First-principles data

[LDA] orthorhombic zirconium tantalum titanium silicide ZrTa2TiSi4 (Pmm2): cell volume V (8 atoms) = 123.7 Å³
[PBEsol] ZrPdPtTl (F-43m): cell volume V (16 atoms) = 286.5 Å³, volume per atom = 17.91 Å³
[WC] Ag2ZnIn (R3m): cell volume V (hexagonal axes, 12 atoms) = 224.7 Å³, volume per atom = 18.72 Å³
[PBE+D3(BJ)] Al4TeSeS2 (P3m1): cell volume V = 388.1 Å³, number of formula units Z = 2, volume per atom = 24.25 Å³
[r2SCAN] In2AlGaPAs3 (Cm): cell volume V (16 atoms) = 397.3 Å³, volume per atom = 24.83 Å³
[optB88-vdW] TiSn3SSe7 (P3m1): cell volume V = 310.0 Å³, number of atoms in the cell = 12
[PBEsol] trigonal gallium aluminum nitride GaAl3N4 (P3m1): cell volume V = 85.52 Å³, number of formula units Z = 1
[r2SCAN] tetragonal intermetallic Hf3NbRu2Zn2 (I4mm): cell volume V (Z = 2) = 271.0 Å³, volume per atom = 16.94 Å³
[r2SCAN] monoclinic strontium silver telluride SrAg2Te2 (C2/c): cell volume V (20 atoms) = 625.2 Å³, volume per atom = 31.26 Å³
[r2SCAN] Hf2Ta4C3As3 (C2/c): cell volume V = 702.2 Å³, number of atoms in the cell = 48
[r2SCAN] orthorhombic intermetallic Fe2Ni3Cu (Cmmm): cell volume V (Z = 2) = 133.4 Å³
[GFN1-xTB (tight binding)] rhombohedral intermetallic Ag6Sn (R-3m): cell volume V (hexagonal axes) = 386.1 Å³, number of formula units Z = 3, volume per atom = 18.39 Å³
[r2SCAN] triclinic FLi4O4V (P-1): cell volume V (20 atoms) = 212.4 Å³, volume per atom = 10.62 Å³
[HSE06] cubic Ba2O6PoTi (Fm-3m): cell volume V = 585.2 Å³, number of atoms in the cell = 40
[PET-MAD-S 1.6 (machine-learned potential)] hexagonal N2NbSeY (P-6m2): cell volume V (Z = 2) = 156.7 Å³
[PET-OMAD-S (machine-learned potential)] tetragonal intermetallic MgTaIr2 (P4/mmm): cell volume V = 61.52 Å³, number of atoms in the cell = 4
[MACE-MPA-0 (machine-learned potential)] rhombohedral lead magnesium selenide Pb3Mg2Se5 (R-3m): cell volume V (hexagonal axes) = 788.9 Å³, number of formula units Z = 3, volume per atom = 26.30 Å³
[r2SCAN] BeSiP2 (I-42d): cell volume V (16 atoms) = 267.0 Å³
[vdW-DF2] monoclinic NaH3Se2O6 (sodium trihydrogen selenite) (P2_1/c): cell volume V = 303.8 Å³, number of atoms in the cell = 24
[r2SCAN+rVV10] orthorhombic O2RaSSi (P2_12_12_1): cell volume V = 426.4 Å³, number of atoms in the cell = 20
[PBEsol] CaCdAsCl (P-6m2): cell volume V (4 atoms) = 111.7 Å³
[MACE-MPA-0 (machine-learned potential)] quartz-type germania: cell volume V = 129.3 Å³, number of formula units Z = 3
[r2SCAN] monoclinic platinum boride Pt5B2 (C2/c): cell volume V = 376.0 Å³, number of formula units Z = 4, volume per atom = 13.43 Å³
[PBEsol] monoclinic GeSi2 (Cm): cell volume V (Z = 8) = 503.6 Å³
[r2SCAN+rVV10] triclinic C13H12N2O3 (P-1): cell volume V = 534.6 Å³, number of formula units Z = 2
[r2SCAN+rVV10] Ca3La2Ni7 (P-3m1): cell volume V = 206.8 Å³, number of formula units Z = 1
[r2SCAN] PbMoO4 (P213): cell volume V = 397.2 Å³, number of formula units Z = 4
[PBEsol] hexagonal TaP (tantalum phosphide) (P-6m2): cell volume V = 31.07 Å³, number of formula units Z = 1, volume per atom = 15.53 Å³
[PBEsol] tetragonal intermetallic TaPt (P4/nmm): cell volume V = 65.74 Å³, number of atoms in the cell = 4
[HISS] cubic intermetallic ZrAuCuAl (F-43m): cell volume V = 265.9 Å³, number of atoms in the cell = 16, volume per atom = 16.62 Å³
[PET-MAD-S 1.6 (machine-learned potential)] orthorhombic intermetallic Ag2CuAl5 (Cmmm): cell volume V = 248.5 Å³, number of atoms in the cell = 16
[LDA] zinc-blende InSb (F-43m): cell volume V (8 atoms) = 269.7 Å³, volume per atom = 33.71 Å³